DFT results

Formula  Space group  Functional  Result
MoCu<sub>2</sub>O<sub>5</sub>  C2/m, #12  DFT-r2SCAN  modulus of elasticity in shear 21 GPa; Young modulus 57 GPa
W<sub>5</sub>V<sub>6</sub>Ti  Immm, #71  DFT-r2SCAN  modulus of elasticity in shear 63 GPa
Ta<sub>3</sub>BiO<sub>9</sub>  P2<sub>1</sub>/m, #11  DFT-r2SCAN  modulus of elasticity in shear 82.9 GPa; Young modulus 202 GPa; Poisson's ratio ν 0.22; mass per unit volume 8.87 g/cc; bulk modulus of elasticity 118 GPa; universal anisotropy 0.69
CdPd<sub>2</sub>Ca<sub>2</sub>  Immm, #71  DFT-r2SCAN  modulus of elasticity in shear 24.7 GPa; Young modulus 65.7 GPa; Poisson's ratio ν 0.33; mass per unit volume 5.95 g/cc; bulk modulus of elasticity 63.0 GPa; universal anisotropy 0.44
Ag5Sn  C2/m  DFT-r2SCAN  modulus of elasticity in shear 22.8 GPa; Young modulus 63.3 GPa; Poisson's ratio ν 0.39; mass per unit volume 9.98 g/cc; bulk modulus of elasticity 94.1 GPa; universal anisotropy 2.6
Ba<sub>2</sub>TeF<sub>2</sub>  I4/mmm, #139  r2SCAN+rVV10  modulus of elasticity in shear 22.5 GPa; Young modulus 57.8 GPa; Poisson's ratio ν 0.28; mass per unit volume 5.54 g/cc; bulk modulus of elasticity 44.5 GPa; universal anisotropy 0.25
ZrSi2-type LuGe<sub>2</sub>  -  DFT-PBEsol  modulus of elasticity in shear 58 GPa; Young modulus 142 GPa
SnNi<sub>5</sub>As  P4/mmm, #123  DFT-r2SCAN  modulus of elasticity in shear 54.8 GPa; Young modulus 149 GPa; Poisson's ratio ν 0.36; mass per unit volume 9.03 g/cc; bulk modulus of elasticity 179 GPa; universal anisotropy 0.32